DFT results

## Ir$_{5}$RuZr$_{6}$ in P2/m
r²SCAN results
resistivity times mean free path along worst axis: 17.4 ×10⁻¹⁶ Ω m²

## RuMnCuO$_{6}$ in C2/c
r2SCAN+U results
resistivity times mean free path along worst axis: 807 ×10⁻¹⁶ Ω m²

## CuSeF in P2/m
r²SCAN results
resistivity times mean free path along worst axis: 37.2 ×10⁻¹⁶ Ω m²

## Rh$_{6}$WTi in P$\bar{6}$m2
r²SCAN results
resistivity times mean free path along worst axis: 10.1 ×10⁻¹⁶ Ω m²